[MACE-MPA-0 (machine-learned potential)] sodium strontium arsenide (NaSrAs) [No. 216]: cell volume V = 367.0 Å³, number of atoms in the cell = 12, volume per atom = 30.58 Å³
[r2SCAN+rVV10] PbAl2Te4 [P4/nbm]: cell volume V = 447.9 Å³, number of formula units Z = 2